Compound; Symmetry; Method; Remark; Result; experimental value
Ca3Cu2O4Br2; I4/mmm; r2SCAN+rVV10; -; "convex hull distance ΔE_hull 0.0 meV atom⁻¹; atomization energy per atom 4.81 eV/atom; density 4.54 g/cm3"; -
BaAg2Te2Se6; P-1; r2SCAN+rVV10; -; "convex hull distance ΔE_hull 73 meV atom⁻¹; atomization energy per atom 3.15 eV/atom; density 6.00 g/cm3; formation energy per atom including spin-orbit coupling -0.435 eV/atom"; -
CaCrO(AsO4); P2_12_12_1; r2SCAN+U; -; "convex hull distance ΔE_hull 68 meV atom⁻¹; density 4.28 g/cm3"; -
CsCaCrF6; Imma; r2SCAN+U; -; "convex hull distance ΔE_hull 14 meV atom⁻¹; density 3.61 g/cm3"; -
KYP2Se6; P2_12_12_1; r2SCAN+rVV10; -; "convex hull distance ΔE_hull 0.0 meV atom⁻¹; atomization energy per atom 3.80 eV/atom; density 4.09 g/cm3"; -
Rb2PbRhCl8; P-1; r2SCAN+rVV10; -; "convex hull distance ΔE_hull 92 meV atom⁻¹; atomization energy per atom 3.18 eV/atom; density 3.46 g/cm3; formation energy per atom including spin-orbit coupling -1.402 eV/atom"; -
Na4Ni5(PO4)2(P2O7)2; P21/c; r2SCAN+U; -; "convex hull distance ΔE_hull 0.0 meV atom⁻¹; density 3.62 g/cm3"; -
C3H15Cl3MnNO3P; P2_1; r2SCAN+rVV10; -; "convex hull distance ΔE_hull 58 meV atom⁻¹; atomization energy per atom 3.81 eV/atom; density 1.85 g/cm3"; -
hexagonal La(OH)3; -; r2SCAN; -; "convex hull distance ΔE_hull 0.0 meV atom⁻¹; atomization energy per atom 4.87 eV/atom; density 4.42 g/cm3"; density 4.45 g/cm³ (hexagonal)
LiSm2IrO6; P2_1/c; r2SCAN; 4f levels left out; "convex hull distance ΔE_hull 0.0 meV atom⁻¹; density 8.43 g/cm3; M_tot (excl. 4f) 0.00 μB per formula unit; formation energy per atom including spin-orbit coupling -2.573 eV/atom"; -
Ra3CaU2O9; P-3m1; r2SCAN+U; -; "convex hull distance ΔE_hull 0.0 meV atom⁻¹; density 8.58 g/cm3"; -
GaNbF6; R-3; r2SCAN; -; "convex hull distance ΔE_hull 74 meV atom⁻¹; atomization energy per atom 4.75 eV/atom; density 3.27 g/cm3"; -